Simulation summary

## Hg2SSe in I-42d, no. 122, valence-band holes
r2SCAN+SOC results
remark: The undoped crystal's own electrons and holes change the coefficient by 10 μV/K or more up to 10¹⁹ per cm³ at 300 K, up to 10²⁰ at 600 K and up to 10²⁰ at 900 K, and the second set's often at heavier doping and lower temperature too. Those values, of which some even have their sign reversed, hang on the gap, and on giving electrons and holes the same relaxation time. r2SCAN can close a real gap. HSE06 gives these bands a gap of 0.01 eV
maximum PF/τ at room temperature: 12 ×10¹⁰ W/(m K² s)
maximum PF/τ at 600 K: 34 ×10¹⁰ W/(m K² s)
maximum PF/τ at 900 K: 59 ×10¹⁰ W/(m K² s)

## KTaO3 in Pm-3m, +2% biaxial strain in the (110) plane, other dimensions held
HSE06 results
mean distance to the closest neighbouring atom: 2.179 Å
shortest center-to-vertex distance in the Ta coordination polyhedron: 2.014 Å
first-shell Ta bond distance (max.): 2.034 Å

## YScO2Se in P21/m, Mn on Sc's site
HSE06 results
(-1/0) CTL above the VBM: 0.81 eV
(-1/0) CTL below the CBM: 2.44 eV

## Ta3S2 in Aem2, neutral Ta vacancy, site 8d at 0.1 0.11 0.25, Ta-rich
r²SCAN results
formation energy of the unrelaxed defect: 5.13 eV
ΔM_tot: 0.0 Bohr magnetons

## As4CdGe2Zn in I-4, no. 82
r²SCAN results
elastic stiffness C16: -0.1 GPa

## CdVO3 in Pnma, at 600 K
r2SCAN+U results
ω at 50% κph accumulation: 52 1/cm
ω at 90% κph accumulation: 536 1/cm

## C7H3N2NaO6 in P3_121, no. 152
r2SCAN and r2SCAN+rVV10 results
remark: signs depend on the cell's orientation
r11 (electronic contribution): -1.10 pm/V
r41 (electronic contribution): 0.00 pm/V

## MnPO4·H2O in C2/c, no. 15
r2SCAN+U and HSE06 results
ν of the strongest IR band: 3314 1/cm
integrated intensity of the strongest infrared absorption band: 2600 km/mol
total infrared absorption intensity: 10501 km/mol
max. polar LO freq.: 3382 1/cm